DFT results

ScCo2Zr [Fm-3m, #225]
functional: hybrid DFT (HSE06)
unit-cell volume (Z = 4): 265.5 Å³
volume per atom: 16.59 Å³

full-Heusler TiRu2Al
functional: TM
unit-cell volume: 221.0 Å³
number of atoms in the cell: 16

Hf3P2 [P-3m1, #164]
functional: DFT (r2SCAN)
unit-cell volume (Z = 1): 95.90 Å³

NaNi2Te3 [P6_3/mmc, #194]
functional: DFT (r2SCAN)
unit-cell volume (12 atoms): 270.5 Å³